Simulation summary

## LuNi3Zn2 (P6/mmm)
r2SCAN results
total magnetic moment: 0.00 μB/formula unit

## Y2Bi (P4/nmm)
r2SCAN+rVV10 results
total magnetic moment: 0.32 μB per formula unit

## Sr2IrSi5 (Amm2)
r2SCAN results
magnetic moment per formula unit: 0.00 μB

## zinc manganite (ZnMn2O4) (Fddd)
PBE+U results
total magnetic moment: 0.00 μB per formula unit

## AgZn2GaSe4 (I-42m)
r2SCAN+rVV10 results
total magnetic moment per formula unit: 0.00 μB

## Ba2OsGaO6 (Fm-3m)
HSE06 results
remark: not the ground state
net magnetic moment: 3.00 μB/formula unit

## hexagonal Laves phase YOs2
rVV10 results
total magnetic moment per formula unit: 0.00 μB

## Na9Sm6NbO16 (P-42m)
HSE06 results
remark: 4f moments left out
magnetic moment: 0.00 μB/formula unit

## Fe2PtNi9 (P4/mmm)
PBE results
remark: another spin order may be lower
net moment per formula unit: 11.60 μB

## AgCuFeCrO4 (Pmc21)
r2SCAN+U results
magnetic moment: 0.00 μB/formula unit

## Rb2ScGaF6 (Fm-3m)
r2SCAN+rVV10 results
total magnetic moment: 0.00 μB per formula unit

## Sb8O8BrCl3F4 (P1)
r2SCAN+rVV10 results
net moment per formula unit: 0.00 μB